PBE gives Co₃FeRh₄Sc₄ [P2/m, no. 10] a volume of the unit cell of 182.4 Å³ and a number of formula units Z of 1.
HISS predicts that AgAuCdS₄Si [I-4, no. 82] has a cell volume V of 351.6 Å³ and a number of formula units Z of 2.
LDA predicts that Sc3BTl [Pm-3m] has a cell volume V of 96.04 Å³ and a number of formula units Z of 1.
PBEsol gives GeIrNi [P4/nmm, no. 129] a volume of the conventional unit cell of 78.31 Å³ and a number of formula units Z of 2.
PET-OMat-S (machine-learned potential) gives Fe₃Si (triiron silicide) [Fm-3m, no. 225] a conventional cell volume (16 atoms) of 173.7 Å³.
HSE06 predicts that PdPtF6 [R-3] (remark: doubtful: it relaxed to a cell whose proportions differ from the given one's by over 8%) has a volume of the conventional unit cell (hexagonal axes, Z = 3) of 351.1 Å³.
mBEEF predicts that B₄TiZr [P6/mmm, no. 191] has a cell volume of 55.81 Å³ and a number of formula units Z of 1.
vdW-DF-cx predicts that Na2SrGeS4 [R3c] has a unit cell volume (hexagonal axes, Z = 18) of 3324 Å³.
PBEsol predicts that Ag₃Ba₂Sn₃SrY₃ [Imm2, no. 44] has a unit cell volume of 677.2 Å³ and a number of formula units Z of 2.
PBEsol gives tetragonal spinel trimanganese tetraoxide (remark: not the ground state) a unit cell volume of 310.4 Å³ and a number of atoms in the cell of 28.
r²SCAN+U gives Mn₂Na₂O₇Si₂ [P2₁/c, no. 14] a volume of the unit cell of 666.1 Å³ and a number of atoms in the cell of 52.
PBEsol gives LaPdSn₂ [Cmcm, no. 63] a unit cell volume (16 atoms) of 394.1 Å³.
r²SCAN predicts that CaCu5-type lanthanum pentanickel has a volume of the conventional unit cell (Z = 1) of 83.88 Å³ and a volume per atom of 13.98 Å³.
PBEsol+U gives Na2POF5 [Imm2] a unit cell volume (Z = 2) of 260.3 Å³.
PBE+U predicts that TiSiO4 [Cmmm] has a unit cell volume (Z = 2) of 113.5 Å³.
r²SCAN gives K2MgBeP2 [Ibam] a unit-cell volume (24 atoms) of 532.3 Å³ and a volume per atom of 22.18 Å³.
r²SCAN+U+rVV10 predicts that F₂MnTe [R-3m, no. 166] has a volume of the conventional unit cell (hexagonal axes, 12 atoms) of 246.4 Å³.
SevenNet-0 (machine-learned potential) predicts that C₂CdInLa₆ [P4/mmm, no. 123] has a conventional cell volume of 287.9 Å³, a number of formula units Z of 1 and a volume per atom of 28.79 Å³.
GFN1-xTB (tight binding) predicts that GaN (gallium nitride) has a unit cell volume (Z = 2) of 51.83 Å³ and a volume per atom of 12.96 Å³.
r²SCAN+rVV10 predicts that K2MoSe4 [Pnma] has a conventional cell volume (Z = 4) of 862.7 Å³.
r²SCAN+U predicts that CrFe₇Mo₁₂O₄₈ [R3, no. 146] has a unit cell volume (hexagonal axes, 204 atoms) of 3476 Å³.
MACE-MPA-0 (machine-learned potential) gives Na2SnCSbO7 [P21/m] a volume of the unit cell (24 atoms) of 372.8 Å³ and a volume per atom of 15.53 Å³.
PBEsol+D3 gives CaPb2 [R-3m] a unit-cell volume (hexagonal axes) of 288.8 Å³ and a number of formula units Z of 3.
PBEsol gives LaBr2Cl [Pm] a cell volume V (Z = 2) of 229.4 Å³ and a volume per atom of 28.68 Å³.
AM05 predicts that GaNbO₄ (gallium niobate) [I-4m2, no. 119] has a unit cell volume of 148.9 Å³, a number of atoms in the cell of 12 and a volume per atom of 12.41 Å³.
PBEsol predicts that B₂Cr₅Si [I4/mcm, no. 140] has a unit-cell volume of 314.4 Å³ and a number of atoms in the cell of 32.
r²SCAN+rVV10 predicts that KCuTiI6 [R3] has a unit cell volume (hexagonal axes, 27 atoms) of 1035 Å³ and a volume per atom of 38.33 Å³.
LDA predicts that zinc-blende boron antimonide has a cell volume of 139.6 Å³ and a number of formula units Z of 4.
r²SCAN+rVV10 gives CdO (cadmium oxide) [P6₃/mmc, no. 194] a unit cell volume of 60.60 Å³ and a number of formula units Z of 2.
PET-OMat-S (machine-learned potential) predicts that N₃Ru₂W [P-6m2, no. 187] has a volume of the unit cell of 63.37 Å³, a number of atoms in the cell of 6 and a volume per atom of 10.56 Å³.
GFN1-xTB (tight binding) predicts that Al₂In₃P₅ [I-4m2, no. 119] has a unit cell volume of 487.6 Å³ and a number of atoms in the cell of 20.
r²SCAN+rVV10 predicts that InNi₄ [Imma, no. 74] has a unit cell volume (20 atoms) of 243.9 Å³.